DFT results

Within r2SCAN meta-GGA, Al1 Ca2 Ga2 Pd5 (space group P4/mbm) is found to have a reflectance at 450 nm of 50 %, a reflectance at 550 nm of 61 %, a reflectance at 633 nm of 64 % and a reflectance at 650 nm of 66 %.
Within r2SCAN meta-GGA, Ir5 Mg1 Mo4 (space group P4/mmm) is found to have a density of states at the Fermi level of 0.50 per eV per atom.
Within r2SCAN meta-GGA, Ag1 Al1 Cu1 (space group Cc) is found to have a density of states within about 0.2 eV of the Fermi energy of 0.275 states/eV per atom.
Within r²SCAN+rVV10 with HSE06 band edges, hexagonal SrCuAs(10-10) covered by orthorhombic MoO<sub>3</sub>(100) is found to have a valence-band edge of MoO<sub>3</sub> above that of SrCuAs of -2.82 eV and a conduction-band edge of MoO<sub>3</sub> above that of SrCuAs of -0.14 eV.
Within r2SCAN meta-GGA, Ag2 Mg3 Zr1 (space group P4/mmm) is found to have a maximum spin moment within an atomic sphere of 0.53 μ_B.
bcc W(111)/trigonal Pd<sub>3</sub>P<sub>2</sub>S<sub>8</sub>(0001) was studied in r²SCAN+rVV10 with HSE06 band edges (remark: this method failed a lab check: a barrier's change between two metals on one substrate), where its electron barrier height equals 1.16 eV and its hole barrier height equals 1.37 eV.
Within r2SCAN meta-GGA, Ag2 O4 Te1 (space group Pbam) is found to have a real part of the dielectric function at 633 nm of 5.0 and an imaginary part of the dielectric function at 633 nm of 2.0.
Within r²SCAN+rVV10 with HSE06 band edges, the point defect V<sub>S</sub> in Ba2 Ge1 S4 (space group Pnma) (4c site (0.19, 0.25, 0.41)) (remark: further charges may be stable; The perfect crystal gains by a distortion that a defect or a carrier set off in another calculation, so it is probably unstable at 0 K, and these numbers are for the undistorted form; From another starting structure this defect rearranged the whole cell, so a lower form exists, its energies are upper limits, and its levels may be wrong) is found to have a PL band width W(300 K) for electron capture by the +1 state of 0.56 eV.